Computed values

Ba₂Sr₃CaMg₂Si₄O₁₆ in P3m1 was studied in DFT-r2SCAN, where its shear modulus μ equals 66 GPa and its elastic modulus (E) equals 165 GPa. CaBi2O4 in C2/m (at 300 K) was studied in r²SCAN+rVV10, where its upper cut-off frequency enclosing 50% of the integrated spectral thermal conductivity κ(ω) for 100 nm grains equals 66 cm-1 and its upper cut-off frequency enclosing 90% of the integrated spectral thermal conductivity κ(ω) for 100 nm grains equals 262 cm-1. BaY₅Zn₆ in Cmmm was studied in DFT-r2SCAN, where its plasma frequency equals 2.87 eV, its square root of the mean-square Fermi velocity equals 3.27 ×10⁵ m/s, its λ × ρ0 equals 21.5 ×10⁻¹⁶ Ω m², its lowest plasma frequency ωp equals 2.56 eV, its highest plasma frequency ωp in any direction equals 3.14 eV and its ρ0λ along the best axis equals 18.0 ×10⁻¹⁶ Ω m². Within r²SCAN+D3, amorphous Sb10Si5Se49.3Te35.7 (remark: a learned potential made the glass) is found to have a ΔE_form of -0.041 eV per atom. Within r²SCAN+rVV10, KHgScBr₆ in P3̄1c is found to have an E_hull of 37 meV atom⁻¹, a crystal binding energy relative to isolated atoms of 3.10 eV per atom, a crystallographic density Dx of 4.26 g/cc and a spin-orbit-corrected formation energy per atom of -1.458 eV per atom. CuNbF₆ in P4₂/mcm was studied in DFT-HSE06, where its computed min. direct gap equals 2.06 eV. Within DFT-r2SCAN, Hf₄ZrC₄ in Cm is found to have an incompressibility of 198 GPa. Within DFT-r2SCAN, Ti2IrPd2PtAl2 in P-4m2 is found to have a lightness (L*) of 70, an a* (CIELAB colour) of -1, a CIELAB yellow-blue coordinate b* of 0.00 and a C* (CIELAB color) of 1. Within PET-OMAD-S (machine-learned potential), Sc₆AlGaSi₄ in C2/m (-0.8% equibiaxial strain in (001)) is found to have a wavenumber of the lowest-lying optical phonon at the Brillouin zone centre (negative if imaginary) of 105.5 cm-1. InGa₂Al₃N₆ in P3m1 was studied in DFT-r2SCAN, where its θD^el equals 672.5 K. Ca₂La₄CoNi₃ in Cm (-2% equibiaxial strain in (001)) was studied in PET-OMat-S (machine-learned potential), where its mean atomic volume equals 26.1 A^3/atom. Within DFT-HSE06, Mg2SnSiAs4 in I-4 is found to have a computed min. direct gap of 1.89 eV, a computed E_gap with SO coupling of 1.81 eV and a computed Eg^dir (with SOC) of 1.81 eV.